Y<sub>3</sub>GaO<sub>6</sub> in Cmc2<sub>1</sub> was studied in r²SCAN, of the electrons alone, at long wavelengths, where its refractive index equals 1.960 and its birefringence equals 0.039. Zn<sub>2</sub>Te<sub>3</sub>O<sub>8</sub> in C2/c was studied in HSEsol (remark: of the electrons alone, at long wavelengths), where its refractive index equals 1.97 and its birefringence equals 0.227. Within r²SCAN+U+rVV10 with independent particles and r²SCAN+U+rVV10's gap, at long wavelengths, CdCl2-type nickel(II) chloride (geometry from r2SCAN+U with rVV10 dispersion) is found to have a refractive index of 2.01 and a birefringence of 0.0801. Within HSEsol, Cu<sub>3</sub>CdTi<sub>4</sub>O<sub>12</sub> in Im-3 (remark: of the electrons alone, at long wavelengths) is found to have a refractive index of 2.46 and a birefringence of 0.000.